DFT results

## tetragonal K2Au (I4/mcm, no. 140)
DFT (PBE) results
magnetic moment: 0.00 μB per formula unit

## cubic Nb3Mo13 (Pm-3m, no. 221)
r2SCAN meta-GGA results
total magnetic moment: 0.00 μB/formula unit